Computed values

Q: What does GGA-PBE give for CaCd2Sb2 (P-3m1)?
A: The unit cell volume (5 atoms) is 146.7 Å³.

Q: What does GGA-PBEsol give for Y3ScGeBiTe2 (Pm)?
A: The unit cell volume is 216.3 Å³ and the number of formula units Z is 1.

Q: What does HSEsol give for hexagonal CaZnSi (P6<sub>3</sub>/mmc)?
A: The unit cell volume is 124.3 Å³ and the number of atoms in the cell is 6.

Q: What does r²SCAN give for tetragonal MnRhH<sub>2</sub> (P4/mmm)?
A: The unit cell volume is 35.28 Å³, the number of atoms in the cell is 4 and the volume per atom is 8.820 Å³.

Task: estimate the N12 result for rhombohedral ZnO (R3m).
Answer: unit cell volume (hexagonal axes, Z = 9) 212.4 Å³

Task: estimate the EAM (force field) result for FeCoNi (Imm2).
Answer: unit cell volume (6 atoms) 67.20 Å³ and volume per atom 11.20 Å³

Task: estimate the r²SCAN result for hexagonal ZrPdSi (P-62m).
Answer: unit cell volume (Z = 3) 148.3 Å³ and volume per atom 16.48 Å³

Q: What does r²SCAN give for hexagonal YGaO<sub>3</sub> (P6<sub>3</sub>cm)?
A: The unit cell volume (Z = 6) is 368.7 Å³ and the volume per atom is 12.29 Å³.